First-principles data

Crystal; Space group; Theory; Static Kurtz–Perry effective NLO coefficient d_KP [pm/V]; Largest static nonlinear optical coefficient d for parallel polarisations [pm/V]
SrNb2V2O11; Cc; r2SCAN, static, by perturbation theory; 1.45; 2.24